Simulation summary

| Formula | Symmetry | Case | Theory | Remark | Result | experiment |
|---|---|---|---|---|---|---|
| ReLi$_5$N$_4$ | Pmmn | - | DFT-r2SCAN | - | CBM effective mass 2.00 m₀ | - |
| carbon | Fd$\bar{3}$m | uniaxial strain ε = -2.4% along [111] | DFT (LDA) | - | lowest optical-branch frequency at the BZ center (negative for an imaginary mode) 1327 cm-1; mean clamped-ion dielectric constant 5.748; direction-averaged n(0) 2.397; n$_e$ − n$_o$ -0.050 | unstrained C (diamond, Fd-3m): electronic permittivity 5.66 (square of optical refractive index), refractive index 2.42 (visible light); unstrained C (graphite, P63/mmc): size of the birefringence 0.5 (single crystal) |
| CaNaP | F$\bar{4}$3m | - | AFQMC on cohesion (with the RPA's size correction) | - | E$_{coh}$ (AFQMC) 3.09 eV atom⁻¹; correlation share of E$_{coh}$ 39 % | - |
| V3AsTe3 | P63/m | at 600 K | DFT-r2SCAN | - | lattice thermal conductivity along the a axis within a single 100 nm grain 1.1 W/(m K); b-axis lattice thermal conductivity of a single 100 nm grain 1.1 W/(m K); lattice contribution to the thermal conductivity along c within one grain of size 100 nm 2.1 W/(m K) | - |
| VSe$_5$ | C2 | - | r2SCAN+rVV10 | - | E$_f$ -0.33 eV atom⁻¹ | - |
| Ho$_2$TbRb$_3$O$_6$ | C2/m | - | r2SCAN shifted to the HSE06 gap | - | refractive index in the long-wavelength limit 1.83; ε$_{inf}$ 3.35; real part of the complex refractive index at 589 nm 1.86; long-wavelength birefringence 0.063; birefringence value (Δn) at λ = 589 nm 0.067; Abbe coefficient 42 | - |
| Rb$_3$Ge$_2$Br$_7$ | P2$_1$/c | - | r2SCAN+rVV10 | - | E$_f$ -1.33 eV atom⁻¹ | - |
| HgCdBeS$_3$ | Cm | - | DFT-PBEsol | - | m$_h$* (harmonic average over directions) 0.337 m₀; shear modulus (VRH average) 25.58 GPa; VRH Young's modulus 68.35 GPa; Poisson's ratio (Hill) 0.336; speed of sound (longitudinal, polycrystalline) 4.315 km/s | - |
| silver tetrachloroaurate | C2/c | - | r2SCAN+rVV10 | - | CBM effective mass 1.10 m₀ | - |
| CoRbC$_4$O$_4$ | I$\bar{4}$ | - | DD-PBE0 | - | calculated bandgap 6.66 eV | - |
| Cs3PdF6 | P4/mnc | - | DFT-r2SCAN | - | E$_f$ -2.45 eV atom⁻¹ | - |
| GaLa$_3$O$_6$ | Cmc2$_1$ | Dy-for-La substitution, 8b lattice site, (x, y, z) = (0.19, 0.39, 0.04), growth limit where this defect forms most easily | r2SCAN with HSE06 band edges | further charges may be stable | defect formation energy ΔH$_D$,q (q = +2, E$_F$ = E$_V$) -1.14 eV; defect formation energy ΔH$_D$,q (q = +1, E$_F$ = E$_V$) -0.43 eV; defect formation energy ΔH$_D$,q (q = 0, E$_F$ = E$_V$) 0.37 eV | - |